DFT results

formula  space group  case  functional  directionally averaged tensile surface stress [N/m]
cubic Laves phase ZrMo2(1 1 1) slab  -  a half-occupied layer of Mo termination above Zr  DFT (r2SCAN)  1.9
RuPdAl2(1 0 0) slab  P4/mmm  a half-occupied layer of RuPd termination above 2 Al  DFT (r2SCAN)  1.5
Er5Mg24(1 1 0) slab  I-43m  2 Mg termination above ErMg2  DFT (r2SCAN)  0.3
EuUI6  C2/c  (010) surface, ending in 2 I over EuUI4  r2SCAN+rVV10  -0.1